Calculated properties

Within AM05, RhAg₂F₈ (rhodium silver fluoride) (space group C2/m) (remark: other calculations of this phase find no net moment) is found to have a net moment of 1.61 μB/formula unit.